Calculations on ScInPbCl₆ [P312] with r2SCANh yield a unit-cell volume of 288.4 Å³ and a number of atoms in the cell of 9.
Calculations on Zn₃As₂ [P4₂/nmc] with PET-MAD (a learned potential that was trained on r2SCAN), at its own relaxed structure and not DFT's yield a volume of the conventional unit cell of 812.0 Å³ and a number of formula units Z of 8.
With DFT (r2SCAN), we obtain for InNbO3 [I41md] a unit-cell volume (40 atoms) of 599.6 Å³.
Calculations on ZrNI [R3̄m] with r2SCAN+rVV10 yield a unit cell volume (hexagonal axes, 18 atoms) of 379.4 Å³ and a volume per atom of 21.08 Å³.
With r2SCANh, we obtain for NaIn7V7O28(ClO4) [P1] a unit cell volume of 651.8 Å³, a number of atoms in the cell of 48 and a volume per atom of 13.58 Å³.
Calculations on Mn₂Bi [Cmcm] with DFT (r2SCAN) yield a unit cell volume (Z = 4) of 268.4 Å³ and a volume per atom of 22.37 Å³.
Calculations on La₂MnGe₃ [Fmmm] with DFT (r2SCAN) yield a unit cell volume (Z = 8) of 1127 Å³.
With r2SCAN+rVV10, we obtain for TiSeF₈ [P2₁/c] a cell volume of 518.0 Å³ and a number of atoms in the cell of 40.
With r2SCAN+rVV10, we obtain for Ca₃CdSe₃S [Pm3̄m] a unit-cell volume (8 atoms) of 194.6 Å³.
Calculations on Mg₂Rh₃Bi [P3̄m1] with DFT (r2SCAN) yield a volume of the unit cell of 96.00 Å³ and a number of formula units Z of 1.
With DFT (r2SCAN), we obtain for Ti₅W₄Al₂B₄C₅ [P6₃/mmc] a unit cell volume (40 atoms) of 434.4 Å³.
With DFT (r2SCAN), we obtain for Co2NiBe2B [P-3m1] a unit cell volume of 48.42 Å³ and a number of atoms in the cell of 6.